Within HSE06, Ge5Te2 in P-4m2, No. 115 is found to have a computed energy band gap of 0.00 eV.
Within r2SCAN, KMgP (potassium magnesium phosphide) in P6_3/mmc, No. 194 is found to have an incompressibility of 31 GPa.
the Tb-Mg compound Tb2Mg in I4/mmm, No. 139 was studied in r2SCAN, where its DOS at the Fermi level equals 0.95 per eV per atom.
C16H12N2S2 in P2_1/m, No. 11 was studied in r2SCAN+rVV10, where its C 2p orbital occupancy per atom equals 2.8, its mean energy of the filled carbon 2p states measured from the valence band edge equals -5.25 eV, its H 1s orbital occupancy per atom equals 0.7, its mean energy of the filled hydrogen 1s states measured from the valence band edge equals -6.02 eV, its N 2p orbital occupancy per atom equals 3.3 and its mean energy of the filled nitrogen 2p states measured from the valence band edge equals -3.93 eV.
Within r2SCAN, the Ni-Ir-Ga compound Ni5IrGa6 in C2/m, No. 12 is found to have a Ga 4p orbital occupancy per atom of 2.4 and an occupied Ga 4p band center relative to the Fermi level of -4.93 eV.
AlIn3PAs3 in R3m, No. 160 (+3% strain along [1-100], no Poisson relaxation) was studied in HSE06 (remark: without LO-TO splitting), where its maximum zone-center phonon frequency (no LO-TO splitting) equals 359 cm-1.
NaYP2O7 in P21 was studied in HSE06, where its computed widest band gap in the vicinity of the Fermi level equals 7.154 eV and its computed energy gap between occupied and unoccupied states equals 7.154 eV.
Within r2SCAN, InCa2O3F in P4/nmm, No. 129 is found to have a V_zz at the In nucleus of 10.4 ×10²¹ V/m², an asymmetry parameter η of the In EFG tensor of 0.00, an abs(C_Q) for In of 194 MHz, a highest In NQR frequency of 32.4 MHz, a V_zz at the F nucleus of 1.09 ×10²¹ V/m² and an asymmetry parameter η of the F EFG tensor of 0.00.
BaLa2Se4 (barium lanthanum selenide) in Cmcm, No. 63 (at 300 kelvin) was studied in r2SCAN+rVV10, where its κ_lat (a axis) equals 1.6 W m⁻¹ K⁻¹, its κ_L along b equals 1.3 W m⁻¹ K⁻¹ and its c-axis phonon thermal conductivity k_ph equals 0.97 W m⁻¹ K⁻¹.
Sc3Te2Se2 in C2/m, No. 12 was studied in r2SCAN+rVV10, where its V_zz at the Te nucleus equals -5.09 ×10²¹ V/m², its asymmetry parameter η of the Te EFG tensor equals 0.16, its V_zz at the Se nucleus equals 0.94 ×10²¹ V/m² and its asymmetry parameter η of the Se EFG tensor equals 0.98.
Within r2SCAN, Na2SiO3 in Cmc21 (remark: signs depend on the cell's orientation) is found to have an electronic contribution to the Pockels coefficient r23 of -0.03 pm/V, an electronic contribution to the Pockels coefficient r42 of -0.03 pm/V, an electronic contribution to the Pockels coefficient r51 of -0.05 pm/V and an electronic contribution to the Pockels coefficient r13 of -0.05 pm/V.
the β-Ga2O3/β-In0.5Ga1.5O3 heterojunction on β-In0.25Ga1.75O3(−201) was studied in a dielectric-dependent hybrid + spin-orbit coupling (remark: this method failed a lab check: barrier for holes), where its valence band offset ΔE_v (positive if lower in the second layer) equals -0.218 eV.
Within r2SCAN+rVV10, P-4m2 AlInAs2(001) [zincblende (100)] with an I-42d MgSiAs2(001) overlayer, coincidence cell 2 is found to have a smallest atom-to-atom distance between the two slabs of 2.37 Å.
Within r2SCAN+rVV10, C19H13N in C2/c is found to have an energy above the hull (EAH) of 174 meV/atom, an atomization energy per atom of 5.47 eV/atom and a ρ_calc of 1.41 g/cm^3.
Within r2SCAN + spin-orbit coupling, AgCuSe (silver copper selenide) in Cmcm, No. 63 is found to have a VB spin splitting of 0.00 meV, a VB spin-splitting coefficient α of 0.00 eV Å, a conduction-band spin splitting of 0.00 meV and a coefficient α of the linear-in-k spin splitting in the conduction band of 0.00 eV Å.
Within PBEsol, GdSb2 (gadolinium antimonide) in P4/nmm, No. 129 is found to have a V/N of 27.0 Å^3/atom.
the Na-Rb-Ag-Bi compound Na3RbAg2Bi2 in Pm, No. 6 was studied in PBEsol (remark: without LO-TO splitting), where its maximum zone-center phonon frequency (no LO-TO splitting) equals 177 cm-1.
FeCo3Pd in Imm2 was studied in MACE-MPA-0 (machine-learned potential), where its lowest optical phonon frequency at Γ (imaginary shown as negative) equals 99.06 cm-1.
Within r2SCAN, the Sc-Co-In compound ScCoIn in Cmcm, No. 63 is found to have a Curie temp. of 437 K, a T_MFA of 562 K, a Weiss constant θ of 562 K and a width of the magnon spectrum of 419 meV.
β-Li3Sb was studied in r2SCAN, where its Sb 5s orbital occupancy per atom equals 1.6, its mean energy of the filled antimony 5s states measured from the valence band edge equals -8.83 eV, its Sb 5p orbital occupancy per atom equals 4.9 and its mean energy of the filled antimony 5p states measured from the valence band edge equals -1.97 eV.
Within HSE06, the Y-La-Ir-Zn compound YLaIrZn in F-43m, No. 216 is found to have an incompressibility of 87 GPa.
Within r2SCAN, the Sc-Cu-Ga compound Sc2Cu3Ga in R-3m, No. 166 is found to have a CIELAB lightness L* of 78, an a* (CIELAB colour) of -1, a CIE 1976 b* coordinate of 12 and a chroma (C*_ab) of 12.
the Mo-Au compound MoAu8 in I4/mmm, No. 139 was studied in EAM (force field), where its elastic stiffness c44 equals 41.11 GPa, its ν_VRH equals 0.420, its longitudinal acoustic velocity (polycrystalline average) equals 3.297 km s⁻¹, its polycrystalline shear wave velocity equals 1.227 km s⁻¹ and its Debye characteristic temperature from elastic data equals 161.0 K.
Tin-119 Mössbauer spectra of RbYSnTe3 (rubidium yttrium tin telluride) in P2_1/m, No. 11 was studied in r2SCAN+rVV10, where its chemical isomer shift of tin relative to SnO2 or CaSnO3 equals 2.83 mm/s, its Sn quadrupole splitting equals 0.74 mm/s, its V_zz at the Sn nucleus equals -8.66 ×10²¹ V/m² and its asymmetry parameter η of the Sn EFG tensor equals 0.42.